Computed values

phonons at Γ and the response to a field (r2SCAN+rVV10) run on 1T-tin diselenide, temperature: 300, bands: hse06, carriers: electrons, doping: 19 finished: low-frequency dielectric constant used as input to AMSET = 16.6, effective polar phonon energy = 27 meV
phonons at Γ and the response to a field (r2SCAN) run on GaInCu2O4 in P-3m1 finished: low-frequency dielectric constant used as input to AMSET = 9.5, effective polar phonon energy = 62 meV
phonons at Γ and the response to a field (r2SCAN) run on In4S3 in Pnnm, temperature: 300, bands: hse06, carriers: electrons, doping: 19 finished: low-frequency dielectric constant used as input to AMSET = 24.0, effective polar phonon energy = 19 meV
phonons at Γ and the response to a field (r2SCAN+rVV10) run on Cd2BaSb2 in Pnma, temperature: 600, bands: hse06, carriers: electrons, doping: 19 finished: low-frequency dielectric constant used as input to AMSET = 25.9, effective polar phonon energy = 14 meV
phonons at Γ and the response to a field (r2SCAN+rVV10) run on MgAg2GeS4 in I-4 finished: low-frequency dielectric constant used as input to AMSET = 8.1, effective polar phonon energy = 35 meV
phonons at Γ and the response to a field (r2SCAN) run on ternary skutterudite Ge3Ir2Se3 in R-3 finished: low-frequency dielectric constant used as input to AMSET = 19.1, effective polar phonon energy = 26 meV
phonons at Γ and the response to a field (r2SCAN) run on MgCd2ZnAs4 in P21, temperature: 600, bands: hse06, carriers: electrons, doping: 19 finished: low-frequency dielectric constant used as input to AMSET = 23.6, effective polar phonon energy = 17 meV
phonons at Γ and the response to a field (r2SCAN) run on Ba3(AsO4)2 in R-3m, temperature: 900, bands: hse06, carriers: electrons, doping: 19 finished: low-frequency dielectric constant used as input to AMSET = 18.5, effective polar phonon energy = 34 meV
phonons at Γ and the response to a field (r2SCAN) run on In2CdGeN4 in I-42m finished: low-frequency dielectric constant used as input to AMSET = 13.2, effective polar phonon energy = 65 meV
phonons at Γ and the response to a field (r2SCAN) run on MoLa2O6 in I4_1/acd finished: low-frequency dielectric constant used as input to AMSET = 14.9, effective polar phonon energy = 52 meV
phonons at Γ and the response to a field (r2SCAN+rVV10) run on Sn3SeS2 in Pnma, temperature: 900, bands: hse06, carriers: electrons, doping: 19 finished: low-frequency dielectric constant used as input to AMSET = 28.9, effective polar phonon energy = 27 meV
phonons at Γ and the response to a field (r2SCAN) run on GeSiO4 in P2/c, temperature: 300, bands: hse06, carriers: electrons, doping: 19 finished: low-frequency dielectric constant used as input to AMSET = 11.9, effective polar phonon energy = 94 meV